Computed values

| crystal | symmetry | functional | root-mean-square displacement of silicon atoms along a at 298 K [Å] | u_rms(Si) along b at 298 K [Å] | 298 K rms displacement ⟨u_c²⟩^(1/2) of silicon atoms [Å] |
|---|---|---|---|---|---|
| NiVSi | Pnma | DFT-r2SCAN | 0.065 | 0.061 | 0.064 |